## CaLa4Cu6S10 (space group P-1)
r²SCAN results
maximum polar LO phonon wavenumber: 335 cm-1

## a-B₀.₄₉₅C₀.₀₇₄N₀.₄₃₂:H (5 at.% H, 2.951 g/cm3)
r2SCAN+rVV10 results
remark: a learned potential made the glass
mean Born effective charge of boron: 2.01 e
mean Born effective charge of carbon: -0.94 e
mean Born effective charge of hydrogen: -0.08 e
mean Born effective charge of nitrogen: -2.17 e

## orthorhombic CsMnScSe₃ (space group #63)
r2SCAN with spin–orbit coupling results
magnetic anisotropy constant K: 0.16 MJ/m³
magnetic anisotropy ΔE: 0.17 meV per magnetic atom

## tetragonal ScFe₂BP (space group #107)
r²SCAN results
interband part of Im ε(ω) at a photon energy of 3 eV: 12
interband part of Im ε(ω) at a photon energy of 5 eV: 7.4

## CuInSeS (space group Cc)
r2SCAN with spin–orbit coupling results
remark: The undoped crystal's own electrons and holes change the coefficient by 10 μV/K or more up to 10¹⁸ per cm³ at 300 K, up to 10¹⁹ at 600 K and up to 10²⁰ at 900 K, and the second set's often at heavier doping and lower temperature too. Those values, of which some even have their sign reversed, hang on the gap, and on giving electrons and holes the same relaxation time. r2SCAN usually makes a gap too narrow. HSE06 gives these bands a gap of 1.00 eV
Seebeck coefficient α at 300 K without doping: -318 μV K⁻¹
Seebeck coefficient α at 600 K without doping: -148 μV K⁻¹
Seebeck coefficient α at 900 K without doping: -102 μV K⁻¹

## tetragonal La₂Pt₂Pd₄B (space group #139), neutral interstitial N, 36-atom cell, from the pure elements
r2SCAN+SOC results
remark: doubtful: it includes the strain energy of another functional's geometry
ΔE_f: 0.0 eV

## orthorhombic In₇P₃As₃Sb (space group #44), Se replacing P (site 2 of 3), 1 in 6
PET-OMAD-S (machine-learned potential) results
substitutional energy: -0.4 eV

## La2Pd6Al (space group R-3m)
r²SCAN results
remark: metallic, and in good metals electrons carry most of the heat
B/G ratio: 3.10
longitudinal elastic wave velocity (v_l): 4.26 km s⁻¹
S-wave velocity V_S: 2.03 km s⁻¹
Debye velocity: 2.28 km s⁻¹
Debye temp.: 254 K
glass limit of κ_lat: 0.65 W/m·K

## Sn2P2S6 (space group Pc)
r²SCAN results
band center of the strongest IR absorption: 591 cm-1
maximum IR mode intensity: 538 km/mol
summed IR intensity ΣI_IR: 3928 km/mol
maximum polar LO phonon wavenumber: 612 cm-1

## orthorhombic ordered Sc₀.₇₅In₀.₂₅N (space group #65), +4.5% biaxial strain in the (001) plane
PET-MAD-S 1.6 (machine-learned potential) results
E(ε) − E(0): 60.10 meV/atom
average in-plane stress (σ_xx + σ_yy)/2 (tensile > 0): 17.39 GPa

## trigonal ordered Ba₁.₅Sr₀.₅GeO₄ (space group #164), CB electrons
r2SCAN with spin–orbit coupling results
thermopower at 600 K for a doping level of 1e+18 cm⁻³: -467 μV K⁻¹
thermopower at 600 K for a doping level of 1e+19 cm⁻³: -273 μV K⁻¹
thermopower at 600 K for a doping level of 1e+20 cm⁻³: -106 μV K⁻¹

## rhombohedral K₂Zn₃ScF₁₂ (space group #166)
r²SCAN results
bare intraband plasma frequency ħω_p: 1.31 eV
smallest eigenvalue of the unscreened plasma frequency tensor: 0.10 eV
energy of the lowest plasmon mode: 1.26 eV
width of the transparent region above the plasmon frequency: 6.85 eV
α_s (opaque sample): 85 %
T_vis of a 10 nm film: 95 %

## tetragonal HfRh₅Al₄ (space group #123)
r²SCAN results
average Bader charge of Hf: 1.56 e
average Bader charge of Rh: -1.96 e
average Bader charge of Al: 2.06 e

## BSe, sheet, two layers, turned 180°, Se over a hollow
HSE06+D3 results
computed energy band gap: 3.3 eV

## monoclinic C₇H₇ClN₄ (space group #14)
r2SCAN+rVV10 results
n-type DOS effective mass: 8.8 m0
electron effective density of states (Nc) at 300 K: 6.6e+20 cm^-3
gap to the next-higher conduction band: 0.00 eV
effective hole mass: 7.9 m0
m*_DOS,h: 8.5 m0
300 K effective density of valence-band states N_V: 6.2e+20 cm^-3

## orthorhombic Ca₂MgSbAs (space group #36)
PET-OMat-S (machine-learned potential) results
B_0: 38 GPa

## monoclinic ordered La₃AsSe₁.₅S₀.₅ (space group #12)
r2SCAN+rVV10 results
number of electrons in occupied 5d states per La atom: 2.0
number of electrons in occupied 4f states per La atom: 0.2
DOS-weighted average of E − E_F over occupied La 4f states: -2.37 eV
number of electrons in occupied 4s states per As atom: 1.4
DOS-weighted average of E − E_F over occupied As 4s states: -10.65 eV
number of electrons in occupied 4p states per As atom: 3.7

## monoclinic CuMoO₄ (copper molybdate) (space group #14)
r2SCAN+U results
density: 3.85 g cm⁻³
signed distance to the hull of all other phases (positive above): 56 meV/atom

## β-Zn2P2O7 (space group C2/m)
r²SCAN results
ε(0): 14
observed: Zn2P2O7 (α, C2/c): static permittivity 7.5 (ceramic, microwave frequency, sintered at 875 C)

## orthorhombic WNi₅Pt₆ (space group #71)
r²SCAN results
ħω_p: 3.45 eV
Fermi velocity v_F (rms): 2.98 ×10⁵ m/s
electrical resistivity times electron MFP: 14.4 ×10⁻¹⁶ Ω m²
ħω_p,min: 2.76 eV
max. plasma freq.: 3.90 eV
ρλ product along the best axis: 11.4 ×10⁻¹⁶ Ω m²

## orthorhombic V₂Pd₃Pt (space group #25)
r²SCAN results
shortest Pd–Pd bond length: 2.69 Å
V–Pt nearest-neighbor distance: 2.69 Å
V–Pd nearest-neighbor distance: 2.70 Å
Pd–Pt nearest-neighbor distance: 2.72 Å

## RuAl(110)–CoSi₂(111) interface
r2SCAN+rVV10 results
remark: this method failed its lab check
interfacial cleavage energy: 3.82 J m⁻²
W_ad (capped at 2γ_metal): 3.82 J m⁻²
Young contact angle θ_Y: 66 deg

## orthorhombic ordered Hg₀.₅Cd₀.₅Te (space group #55)
r²SCAN results
enthalpy of formation: -0.4 eV/atom

## monoclinic ordered Mg₂PbSe₂.₅S₀.₅ (space group #12)
HSE results
enthalpy of formation: -1.1 eV/atom

## Pm-3m NbO(100) on C2/m Ga2O3(100)
r2SCAN+rVV10 with HSE06 band edges results
remark: this method failed a lab check: a barrier's change between two metals on one substrate
n-type SBH: -0.29 eV
p-type SBH: 4.45 eV

## monoclinic TiWCoAl₆ (space group #3)
GGA-PBEsol results
mean density of states in a window of roughly ±0.2 eV centred on E_F: 0.645 states/eV per atom

## triclinic In₂SnSi₃O₁₁ (space group #1)
SevenNet-l3i5+D3(BJ) (machine-learned potential) results
frequency of the lowest Γ-point optical mode (negative values denote imaginary frequencies): 74.28 cm-1

## Pt5Cu (space group C2/m)
WC results
mean density of states in a window of roughly ±0.2 eV centred on E_F: 1.196 states/eV per atom

## orthorhombic Ba₄Ca₂NdAgHf₈O₂₄ (space group #25)
Boltzmann equation in r2SCAN results
off-diagonal fraction κ_OD/κ_L at 300 K (BTE, r2SCAN): 35.33 %
κ_ph anisotropy ratio (max/min, 300 K, r2SCAN-BTE): 1.05
minimum principal component of κ_ph(300 K) from the BTE at the r²SCAN level: 1.97 W/m·K
r2SCAN average phonon linewidth-to-frequency ratio at 300 K: 4.0 %
κ_l,avg at T = 300 K (r²SCAN): 2.03 W/m·K

## tetragonal TaNi₂Au (space group #119)
r²SCAN results
electric field gradient asymmetry η at the tantalum nucleus: 0.00

## orthorhombic KAuSe (space group #63), CB electrons
HSE06 with spin–orbit coupling results
peak relaxation-time-normalized power factor at 600 K with S at least 100 μV K⁻¹ in absolute value: 13 ×10¹⁰ W/(m K² s)

## tetragonal FePaSi₂O₈ (space group #119)
r2SCAN+U shifted to the HSE06 gap results
direct optical absorption onset E_onset at 1 μm⁻¹: 3.47 eV
computed absorption threshold measured from the band-gap energy: 0.10 eV
direct optical absorption onset E_onset at 10 μm⁻¹: 3.70 eV
linear absorption coefficient (direct transitions, 589 nm): 0.00 per μm
ideal solar conversion efficiency of a 0.5 micron thick PV cell without phonon-assisted absorption: 1.4 %